Calculated properties

LaSc2Cu [P4mm] / r2SCAN / volume of the unit cell: 97.40 Å³ / number of formula units Z: 1
Br₅K₂Mn [P4/mmm] / r2SCAN+U / conventional cell volume (8 atoms): 274.6 Å³ / volume per atom: 34.32 Å³